ordered BaAl₂Ge₁.₅Si₀.₅ [P-4m2, #115] was studied in DFT (r2SCAN), where its wavelength (dip in reflectance) equals 660 nm and its reflectance (dip in reflectance) equals 51 %.

Ti3Co2Pd [P4/mmm] was studied in DFT (r2SCAN), where its wavelength (dip in reflectance) equals 550 nm and its reflectance (dip in reflectance) equals 44 %.